With r²SCAN+U, we obtain for HfV2O7 in Pa-3 (element: Li) a calculated energy gap E_g of the lithium-filled host of 0.43 eV.